First-principles data

Crystal, Space group, Method, Formation energy relative to the convex hull [meV per atom], Atomisation energy per atom [eV atom⁻¹], Crystallographic density D_x [g/cc], ΔE_f with SOC [eV atom⁻¹]
LaAuOSe, "P4bm, no. 100", r²SCAN, 81, 5.27, 8.88, -2.080